Computed values

* BaAg2As4 (I4/mmm): r2SCAN+rVV10 formation energy -0.27 eV/atom
* barium titanate (BaTiO3) (Cmc21): DFT (r2SCAN) formation energy -3.41 eV/atom; vs measured: BaTiO3 (P4mm): formation enthalpy -1659.8 kJ/mol (298 K)
* Na2Nb4O11 (C2/m): DFT (r2SCAN) formation energy -2.76 eV/atom
* NiIrBe2 (Fm-3m): DFT (r2SCAN) formation energy -0.59 eV/atom